Computed values

BaPdAl2O5 (Ama2)
functional: r²SCAN
E_f: -2.63 eV/atom